Crystal; Symmetry; System; Theory; Lowest optical phonon frequency at Γ (imaginary shown as negative) [cm^-1]
CSi3; P-6m2; +0.75% biaxial strain in the (0001) plane; MEAM (force field); 64.33
NbRh5; Cmmm; +1.2% biaxial strain in the (001) plane; PBEsol; 140.4